| crystal | space group | method | remark | result |
|---|---|---|---|---|
| FeMo(SO4)3 | P21/c | r²SCAN | the magnetic order is undecided | net magnetic moment per f.u. 2.00 μB |
| CoPt2Ni3 | P-3m1 | HSE06 | doubtful: the run may have ended in a false, metastable or unconverged electronic or spin state | net magnetic moment 4.90 μB per formula unit |
| WO(PO4) | P2_1 | r2SCAN+U+rVV10 | - | magnetic moment per formula unit 1.00 μB |
| Li9BaPd3 | C2/m | r²SCAN | - | total magnetic moment per formula unit 0.00 μB |
| cubic CaCoO3 | - | r²SCAN | - | net magnetic moment 2.74 μB/formula unit |
| SrRuO5 | P4/nmm | r²SCAN | - | net magnetic moment 0.00 μB per formula unit |
| WTe2 | C2/m | r2SCAN+rVV10 | - | total spin moment 0.00 μB per formula unit |
| Co2As | P4/nmm | PBEsol | other calculations of this phase find no net moment | net magnetic moment 0.78 μB per formula unit |
| TaW4 | I4/m | PBEsol | - | total magnetic moment 0.00 μB/formula unit |
| Li4Ir | P4/mcc | r2SCAN+rVV10 | - | magnetic moment per formula unit 0.00 μB |
| MoCd11As24 | P2 | r2SCAN+rVV10 | - | total magnetic moment 0.00 μB per formula unit |
| EuAg7GaSn3Te4Se8 | P1 | r2SCAN+rVV10 | the magnetic order is undecided | total magnetic moment 6.99 μB per formula unit |
| NaMo3Tc3Te6Se2 | R3 | r2SCAN+rVV10 | - | net magnetic moment per f.u. 0.00 μB |
| HfV2SSe5 | P3m1 | LDA | another spin order may be lower | net magnetic moment per f.u. 1.83 μB |
| Sc3HfCu8 | P4/mmm | r²SCAN | - | magnetic moment 0.00 μB per formula unit |
| Y6Rh5Cu | Cmmm | r²SCAN | - | net magnetic moment per f.u. 0.00 μB |
| A15 V3Ge | Pm-3n | vdW-DF3-opt2 | - | net moment per formula unit 0.00 μB |
| Rb2NaLuBr6 | I4/m | r2SCAN+rVV10 | - | total magnetic moment 0.00 μB per formula unit |
| K3Sn2O4F3 | I4/mmm | r2SCAN+rVV10 | - | net moment per formula unit 0.00 μB |
| Al2B | P-3m1 | r²SCAN | - | magnetic moment 0.00 μB per formula unit |
| AcCdInO4 | Pmc21 | r²SCAN | - | net moment per formula unit 0.00 μB |
| EuRuIrAs2 | I-4m2 | r²SCAN | - | total magnetic moment 7.12 μB per formula unit |
| VGeO4 | I4_1md | TM | other calculations of this phase find no net moment | net magnetic moment per f.u. 1.00 μB |
| CuS2 | P2_1 | PBE | - | magnetic moment per formula unit 0.00 μB |
| ZnInAlS4 | I-4 | r²SCAN | - | magnetic moment per formula unit 0.00 μB |
| ThW2O8 | C2/c | r²SCAN | - | magnetic moment 0.00 μB/formula unit |
| orthorhombic CrAs | - | PBEsol | in its own antiferromagnetic order | total spin moment per formula unit 0.00 μB |
| Rb2MgSb4O12 | P-31m | r2SCAN+rVV10 | - | net magnetic moment 0.00 μB per formula unit |
| TiReS2Se2 | P-6m2 | PBE+D3(BJ) | another spin order may be lower | magnetic moment 0.76 μB per formula unit |
| MnFePdNi2Pt3 | Amm2 | LAK | another spin order may be lower | net magnetic moment 10.73 μB per formula unit |
| CoPd5Cu2 | I4/mmm | r²SCAN | - | total spin moment 0.00 μB per formula unit |
| PtSe | P4_2/m | HSE06 | - | net moment per formula unit 0.00 μB |